Formula, Symmetry, lab value, Functional, Total magnetic moment per atom [μB/atom]
YCoOs, Imma, -, r2SCAN, 0.00
manganese diselenide, Cmmm, "MnSe2 (P-3m1): saturation moment per atom 1.3 μB (monolayer, film, approximate, MBE-grown on GaSe-seeded GaAs)", HSE06, 0.00
RhSbTe, P213, -, r²SCAN+D4, 0.00
Na3LiPu3S8, R-3m, -, r2SCAN, 0.00